Crystal & Symmetry & Case & Theory & Minimum optical phonon frequency ω_min at the Γ point (imaginary modes negative) [cm-1] \\
\hline
Al₂B₂N₂SbAs & Cm, no. 8 & on the lattice of Ga2B2N2SbAs & PET-OMat-S (machine-learned potential) & 108.1 \\
CaFe₂I₆ & C2/m, no. 12 & - & r2SCAN+rVV10 & 37.82 \\